| crystal | space group | method | unit-cell volume (Z = 2) [Å³] |
|---|---|---|---|
| Co2PtNiGe8 | C2/m | PET-OMat-S (machine-learned potential) | 385.3 |